crystal, space group, case, functional, remark, result
CaCd2As2, P-3m1, -, r2SCAN with spin–orbit coupling, "The undoped crystal's own electrons and holes change the coefficient by 10 μV/K or more up to 10¹⁸ per cm³ at 900 K, and the second set's often at heavier doping and lower temperature too. Those values hang on the gap, and on giving electrons and holes the same relaxation time. r2SCAN usually makes a gap too narrow. HSE06 gives these bands a gap of 0.87 eV", intrinsic carrier concentration at 600 K 1.2e+16 cm⁻³; intrinsic carrier concentration at 900 K 2.8e+17 cm⁻³
YInSn2, #123, -, r²SCAN, -, compression modulus 63 GPa
(100)-oriented CrCoPt2 surface, #139, t_film = 3.7 Å, PBEsol+DMFT, not the ground state, highest long-lived on-site d-electron moment in the paramagnetic (PM) phase 4.549 μ_B; largest equal-time local magnetic moment of any d shell 4.606 μ_B
HfRuSn, Pnma, 99Ru Mössbauer spectrum, r²SCAN, -, Ru isomer shift relative to Ru metal -0.42 mm/s; nuclear quadrupole coupling constant of ruthenium -0.58 mm/s; EFG Vzz (Ru) -7.53 ×10²¹ V/m²; asymmetry parameter of the electric field gradient at Ru 0.75
BiMgO2F, #11, -, r²SCAN, -, absolute value of the nuclear quadrupole coupling constant of magnesium 4.24 MHz; max. NQR freq. (Mg) 1.21 MHz; EFG Vzz (F) -2.04 ×10²¹ V/m²; asymmetry parameter of the electric field gradient at F 0.75
AgGaSeS, #9, -, r2SCAN with spin–orbit coupling, -, intrinsic thermopower at 600 K -733 uV/K; intrinsic thermopower at 900 K -518 uV/K
Ti4VGa3, #139, -, r²SCAN, -, rigidity modulus 56.9 GPa; elastic modulus 150 GPa; Poisson's ratio σ 0.32; mass density 6.12 g/cm³; inverse volume compressibility 137 GPa; universal anisotropy factor AU 2.9
TiAl(101) [P4/mmm]/Mg2NF(100) [I4_1/amd] interface, -, -, r2SCAN+rVV10 with HSE06 band edges, this method failed a lab check: a barrier's change between two metals on one substrate, n-SBH 1.26 eV; p-SBH 2.41 eV
(331)-oriented rubidium hexafluorosilicate surface, #225, terminated by 2 F over Rb, r²SCAN, -, specific surface energy 0.20 J/m²
La6AuIn, #139, -, r²SCAN, -, elastic stiffness C11 63.4 GPa; elastic stiffness C12 25.1 GPa; elastic stiffness C13 31.1 GPa; elastic stiffness C33 49.3 GPa; elastic stiffness C44 19.8 GPa; elastic stiffness C66 15.2 GPa
SrB2S4, #66, -, HSE, -, "calculated smallest direct band-gap energy Eg,dir 3.49 eV; calculated energy gap including spin-orbit interaction 3.46 eV"
MgY2Te4, #166, -, optB88-vdW, -, harmonic mean of the directional hole effective masses 0.607 m_e